Simulation summary

At the MACE-MPA-0 (machine-learned potential) level, ordered In0.5Sc0.5BN2 [#156] shows a cell volume V (8 atoms) of 80.91 Å³.